Computed values

TlYGeTe3 (P21/m, No. 11) by r2SCAN+rVV10 → Ge quadrupolar coupling constant CQ (absolute value) 22.4 MHz, maximum germanium nuclear quadrupole resonance (NQR) frequency 3.64 MHz
Sc2CoAg (P4/mmm, No. 123) by r²SCAN → Co quadrupolar coupling constant CQ (absolute value) 10.2 MHz, maximum cobalt nuclear quadrupole resonance (NQR) frequency 2.19 MHz, main component Vzz of the EFG tensor at Ag -5.64 ×10²¹ V/m², ηQ(Ag) 0.00
NiHf3S6 (R-3, No. 148) by r²SCAN → S quadrupolar coupling constant CQ (absolute value) 6.25 MHz, maximum sulfur nuclear quadrupole resonance (NQR) frequency 3.20 MHz
Zr6OS (R-3, No. 148) by r²SCAN → O quadrupolar coupling constant CQ (absolute value) 0.153 MHz, maximum oxygen nuclear quadrupole resonance (NQR) frequency 0.046 MHz, main component Vzz of the EFG tensor at S -0.80 ×10²¹ V/m², ηQ(S) 0.00, S quadrupolar coupling constant CQ (absolute value) 1.34 MHz, maximum sulfur nuclear quadrupole resonance (NQR) frequency 0.668 MHz
CaLa4Co2 (P-1, No. 2) by r²SCAN → Co quadrupolar coupling constant CQ (absolute value) 109 MHz, maximum cobalt nuclear quadrupole resonance (NQR) frequency 23.3 MHz
MnV2Br6 (C2/m, No. 12) by r2SCAN+U+rVV10 → V quadrupolar coupling constant CQ (absolute value) 0.354 MHz, maximum vanadium nuclear quadrupole resonance (NQR) frequency 0.075 MHz
Co2N (Pbcn, No. 60) by r²SCAN → N quadrupolar coupling constant CQ (absolute value) 0.288 MHz, maximum nitrogen nuclear quadrupole resonance (NQR) frequency 0.251 MHz
CsRbHBr3 (Cmcm, No. 63) by r2SCAN+rVV10 → Rb quadrupolar coupling constant CQ (absolute value) 20.5 MHz, maximum rubidium nuclear quadrupole resonance (NQR) frequency 10.4 MHz, main component Vzz of the EFG tensor at H 0.44 ×10²¹ V/m², ηQ(H) 0.05, H quadrupolar coupling constant CQ (absolute value) 0.031 MHz, maximum hydrogen nuclear quadrupole resonance (NQR) frequency 0.023 MHz
NbRu2Pd (P4/mmm, No. 123) by r²SCAN → Ru quadrupolar coupling constant CQ (absolute value) 17.7 MHz, maximum ruthenium nuclear quadrupole resonance (NQR) frequency 5.19 MHz, main component Vzz of the EFG tensor at Pd -1.56 ×10²¹ V/m², ηQ(Pd) 0.00, Pd quadrupolar coupling constant CQ (absolute value) 25.0 MHz, maximum palladium nuclear quadrupole resonance (NQR) frequency 7.49 MHz
V2CoRh6 (Fmmm, No. 69) by r²SCAN → Co quadrupolar coupling constant CQ (absolute value) 30.4 MHz, maximum cobalt nuclear quadrupole resonance (NQR) frequency 6.19 MHz
CsInVBr6 (P312, No. 149) by r2SCAN+U+rVV10 → In quadrupolar coupling constant CQ (absolute value) 8.88 MHz, maximum indium nuclear quadrupole resonance (NQR) frequency 1.48 MHz, main component Vzz of the EFG tensor at V 0.191 ×10²¹ V/m², ηQ(V) 0.10, V quadrupolar coupling constant CQ (absolute value) 0.241 MHz, maximum vanadium nuclear quadrupole resonance (NQR) frequency 0.052 MHz
TiMoNi14 (P4/mmm) by r²SCAN → Mo quadrupolar coupling constant CQ (absolute value) 0.694 MHz, maximum molybdenum nuclear quadrupole resonance (NQR) frequency 0.208 MHz
Mn2IBr3 (P-3m1) by r2SCAN+U+rVV10 → Br quadrupolar coupling constant CQ (absolute value) 32.9 MHz, maximum bromine nuclear quadrupole resonance (NQR) frequency 17.1 MHz
BaCa2Ag3 (P4/mmm, No. 123) by r²SCAN → Ca quadrupolar coupling constant CQ (absolute value) 1.66 MHz, maximum calcium nuclear quadrupole resonance (NQR) frequency 0.355 MHz
Pd3Sb2S2 (I213, No. 199) by r²SCAN → S quadrupolar coupling constant CQ (absolute value) 0.220 MHz, maximum sulfur nuclear quadrupole resonance (NQR) frequency 0.110 MHz
Ba2CaMg3F12 (R-3m) by r²SCAN → Ca quadrupolar coupling constant CQ (absolute value) 4.25 MHz, maximum calcium nuclear quadrupole resonance (NQR) frequency 0.912 MHz, main component Vzz of the EFG tensor at Mg 1.21 ×10²¹ V/m², ηQ(Mg) 0.40, Mg quadrupolar coupling constant CQ (absolute value) 5.82 MHz, maximum magnesium nuclear quadrupole resonance (NQR) frequency 1.70 MHz